DFT results

Compound & Symmetry & Functional & Result \\
\hline
SnHfO$_3$ & R3m, #160 & r2SCAN meta-GGA & min. optical phonon freq. 133 cm-1; wavenumber span over which the real part of the dielectric function ε$_1$ is negative, within 30 to 330 cm⁻¹ 0 cm-1 \\
TbBiTe3 & R-3m & r2SCAN+rVV10 & min. optical phonon freq. 14 cm-1; highest Γ-point phonon frequency including LO–TO splitting 164 cm-1 \\
BiPbAgSe$_3$ & P3m1, #156 & r2SCAN+rVV10 & min. optical phonon freq. 43 cm-1; highest Γ-point phonon frequency including LO–TO splitting 169 cm-1; ν(Ag) for oscillation in unison with its own images 67 cm-1 \\
lithium tetrafluoroaluminate & P2$_1$/c, #14 & r2SCAN+rVV10 & min. optical phonon freq. 88 cm-1; highest Γ-point phonon frequency including LO–TO splitting 824 cm-1; total hyperbolic bandwidth 461 cm-1 \\